Calculated properties

According to r2SCAN, the (111) surface of SnSiF6 (space group Fm-3m) (ending in half a plane of Sn over 3 F) has a computed band gap energy at the crystal face of 5.06 eV.

At the r2SCAN level, the (010) Pd(SeO<sub>3</sub>)<sub>2</sub> surface (space group P2<sub>1</sub>/c) (O termination above O, Se, O and Pd) shows a computed band gap energy at the crystal face of 0.32 eV.

According to r2SCAN, the (311) B1 LaN surface (half a plane of La termination above N) has a computed band gap energy at the crystal face of 0.20 eV.

According to r²SCAN+U, the (0001) BaCo<sub>2</sub>(PO<sub>4</sub>)<sub>2</sub> surface (space group R-3) (Co termination above 3 O) has a computed band gap energy at the crystal face of 2.86 eV.

According to r2SCAN, the (101) Ca<sub>4</sub>TiN<sub>4</sub> surface (space group P-1) (Ca termination above CaN) has a computed band gap energy at the crystal face of 0.80 eV.

According to r2SCAN, the (110) LaScF<sub>6</sub> surface (space group Fm-3m) (2 F termination above LaScF<sub>2</sub>) has a computed band gap energy at the crystal face of 4.17 eV.

According to r2SCAN, the (10-2) AgZnPO<sub>4</sub> surface (space group P2<sub>1</sub>/c) (O termination above ZnO) has a computed band gap energy at the crystal face of 1.99 eV.

According to r²SCAN+rVV10, the (100) surface of BiInS (space group C2/m) (ending in S over Bi) has a computed band gap energy at the crystal face of 0.74 eV.

According to r2SCAN, the (010) BaAu<sub>2</sub>GeS<sub>4</sub> surface (space group C222<sub>1</sub>) (Ba termination above 2 S) has a computed band gap energy at the crystal face of 1.26 eV.

At the r2SCAN level, the (001) Gd<sub>2</sub>Zn(SO<sub>4</sub>)<sub>2</sub>(TeO<sub>3</sub>)<sub>2</sub> surface (space group P-1) (Gd termination above O) shows a computed band gap energy at the crystal face of 4.13 eV.

At the r2SCAN level, the (001) La<sub>2</sub>MgO<sub>4</sub> surface (space group I4/mmm) (O termination above La) shows a computed band gap energy at the crystal face of 2.87 eV.

According to r2SCAN, the (001) La<sub>2</sub>ZrS<sub>5</sub> surface (space group Pnma) (3 S termination above S, Zr, La<sub>2</sub>S, La<sub>2</sub>S, Zr, S, 3 S and 2 S) has a computed band gap energy at the crystal face of 1.42 eV.

At the r2SCAN level, the (110) Li<sub>2</sub>SnF<sub>6</sub> surface (space group P4<sub>2</sub>/mnm) (F (out of 3 F) termination above 2 F (out of 3 F) and Li<sub>4</sub>Sn<sub>2</sub>F<sub>6</sub>) shows a computed band gap energy at the crystal face of 5.56 eV.

At the r2SCAN level, the (010) LiLa<sub>2</sub>SbO<sub>6</sub> surface (space group P2<sub>1</sub>/c) (O termination above O) shows a computed band gap energy at the crystal face of 3.76 eV.